Calculations on Li2In2GeSe6 in Cc, no. 9 with r2SCAN+rVV10 yield a modulus of rigidity (G) of 16 GPa and a Young's modulus (Y) of 40 GPa. With r2SCAN, we obtain for LaFe2B6 in Immm, no. 71 a modulus of rigidity (G) of 173 GPa, a Young's modulus (Y) of 400 GPa, a Poisson's ratio ν of 0.16, a density of 6.17 g/cc, a bulk modulus B of 191 GPa and a universal anisotropic index of 0.22. With r2SCAN, we obtain for La2Sc in C2/m, no. 12 a modulus of rigidity (G) of 20.4 GPa, a Young's modulus (Y) of 49.6 GPa, a Poisson's ratio ν of 0.21, a density of 5.28 g/cc, a bulk modulus B of 29.0 GPa and a universal anisotropic index of 1.1. With r2SCAN, we obtain for MgCrAu6 in P4/mmm, no. 123 a modulus of rigidity (G) of 26.4 GPa, a Young's modulus (Y) of 74.3 GPa, a Poisson's ratio ν of 0.41, a density of 15.2 g/cc, a bulk modulus B of 132 GPa and a universal anisotropic index of 0.49. With r2SCAN, we obtain for ScIn2Sn in P4/mmm a modulus of rigidity (G) of 18.8 GPa, a Young's modulus (Y) of 51.5 GPa, a Poisson's ratio ν of 0.37, a density of 7.02 g/cc, a bulk modulus B of 65.0 GPa and a universal anisotropic index of 0.02. Calculations on SrMg2Au2Ge2 in R-3m, no. 166 with r2SCAN yield a modulus of rigidity (G) of 39.4 GPa, a Young's modulus (Y) of 98.7 GPa, a Poisson's ratio ν of 0.25, a density of 7.34 g/cc, a bulk modulus B of 63.9 GPa and a universal anisotropic index of 0.50. As measured, CsBe4(BO3)3 (Pnma) has a density of 3.176 g/cm³ (calculated from X-ray cell, X-ray diffraction). With r2SCAN, we obtain for CsBe4(BO3)3 in Pnma a modulus of rigidity (G) of 52.6 GPa, a Young's modulus (Y) of 130 GPa, a Poisson's ratio ν of 0.24, a density of 3.17 g/cc, a bulk modulus B of 73.8 GPa and a universal anisotropic index of 1.5. With r2SCAN+rVV10, we obtain for ordered Mg0.5Zn0.5Se in Pmn2_1, no. 31 a modulus of rigidity (G) of 22.0 GPa, a Young's modulus (Y) of 58.7 GPa, a Poisson's ratio ν of 0.33, a density of 4.25 g/cc, a bulk modulus B of 58.4 GPa and a universal anisotropic index of 1.0. Calculations on Ni6InTe2 in I4mm, no. 107 with r2SCAN yield a modulus of rigidity (G) of 52 GPa and a Young's modulus (Y) of 137 GPa. With r2SCAN, we obtain for SrCu7O12 in Im-3, no. 204 a modulus of rigidity (G) of 77.8 GPa, a Young's modulus (Y) of 206 GPa, a Poisson's ratio ν of 0.32, a density of 6.29 g/cc, a bulk modulus B of 193 GPa and a universal anisotropic index of 0.00. With r2SCAN, we obtain for CoIr2Se4 in Fd-3m a modulus of rigidity (G) of 45 GPa and a Young's modulus (Y) of 117 GPa. With r2SCAN+rVV10, we obtain for Nb2OS2 in I4/mmm, no. 139 a modulus of rigidity (G) of 50 GPa and a Young's modulus (Y) of 121 GPa. With r2SCAN+rVV10, we obtain for Ag2ScGaSe4 in I-4 a modulus of rigidity (G) of 10.5 GPa, a Young's modulus (Y) of 29.7 GPa, a Poisson's ratio ν of 0.41, a density of 5.19 g/cc, a bulk modulus B of 57.5 GPa and a universal anisotropic index of 0.65. Calculations on Ti2Sn in P6_3/mmc, no. 194 with r2SCAN yield a modulus of rigidity (G) of 67 GPa and a Young's modulus (Y) of 169 GPa. Calculations on CsHgBr3 in P3121 with r2SCAN+rVV10 yield a modulus of rigidity (G) of 4.3 GPa, a Young's modulus (Y) of 11.8 GPa, a Poisson's ratio ν of 0.37, a density of 5.30 g/cc, a bulk modulus B of 15.2 GPa and a universal anisotropic index of 2.9. Experiment gives ZnAl2O4 (Fd-3m) a shear modulus of 95.1 GPa (gahnite, Voigt-Reuss-Hill average, Brillouin scattering) and a Young's modulus of 230 GPa (ceramic). Calculations on ZnAl2O4 spinel in Fd-3m, no. 227 with r2SCAN yield a modulus of rigidity (G) of 110 GPa and a Young's modulus (Y) of 282 GPa. Calculations on Sr4Bi3 in I-43d, no. 220 with r2SCAN+rVV10 yield a modulus of rigidity (G) of 16.4 GPa, a Young's modulus (Y) of 42.3 GPa, a Poisson's ratio ν of 0.29, a density of 6.29 g/cc, a bulk modulus B of 33.1 GPa and a universal anisotropic index of 0.56. With r2SCAN, we obtain for Ca2Sn in P4/nmm a modulus of rigidity (G) of 20 GPa and a Young's modulus (Y) of 50 GPa. Experiment gives Cu2O (Pn-3m) a shear modulus of 10.35 GPa (cuprite) and a Young's modulus of 30.12 GPa (cuprite, 293 K). With r2SCAN, we obtain for Cu2O in Pn-3m, no. 224 a modulus of rigidity (G) of 7.6 GPa and a Young's modulus (Y) of 22.3 GPa. With r2SCAN, we obtain for FeNiSi4 in R-3m, no. 166 a modulus of rigidity (G) of 74.3 GPa, a Young's modulus (Y) of 197 GPa, a Poisson's ratio ν of 0.32, a density of 4.93 g/cc, a bulk modulus B of 187 GPa and a universal anisotropic index of 0.65. Calculations on Nb2CoAl3 in R-3m with r2SCAN yield a modulus of rigidity (G) of 115 GPa and a Young's modulus (Y) of 280 GPa. Calculations on La3Bi5O8I4Cl4 in Pmm2, no. 25 with r2SCAN+rVV10 yield a modulus of rigidity (G) of 27 GPa and a Young's modulus (Y) of 67 GPa. Calculations on LaAuGe in P63/mmc with r2SCAN yield a modulus of rigidity (G) of 43.3 GPa, a Young's modulus (Y) of 112 GPa, a Poisson's ratio ν of 0.29, a density of 9.41 g/cc, a bulk modulus B of 84.6 GPa and a universal anisotropic index of 0.27. Calculations on IrIn3F in Cmmm, no. 65 with r2SCAN+rVV10 yield a modulus of rigidity (G) of 21.4 GPa, a Young's modulus (Y) of 58.1 GPa, a Poisson's ratio ν of 0.36, a density of 6.98 g/cc, a bulk modulus B of 66.7 GPa and a universal anisotropic index of 12.